DFT results

Within r2SCAN, tetragonal NbV₂Fe₃ in P4/mmm is found to have a permittivity at 633 nm (ε1) of -0.81 and a permittivity at 633 nm (ε2) of 20. Within r2SCAN, hexagonal Zr₅Ge₃ in P6₃/mcm is found to have a compliances at 0 K (S11 + S12) of 3.14 1/TPa, a compliances at 0 K (S13) of -0.72 1/TPa and a compliances at 0 K (S33) of 4.50 1/TPa. Within r2SCAN, orthorhombic ZnInCrS₄ in Imma is found to have a rms displacement at 298 K (Zn, a) of 0.093 Å, a rms displacement at 298 K (Zn, b) of 0.102 Å, a rms displacement at 298 K (Zn, c) of 0.095 Å, a rms displacement at 298 K (In, a) of 0.098 Å, a rms displacement at 298 K (In, b) of 0.087 Å and a rms displacement at 298 K (In, c) of 0.096 Å. K3FeIn2O6 in C2/m was studied in HSE06, where its computed least direct gap equals 3.63 eV.